DFT results

CaHgAs [C2/m] was studied in HSE, where its unit cell volume equals 310.2 Å³, its number of formula units Z equals 4 and its volume per atom equals 25.85 Å³.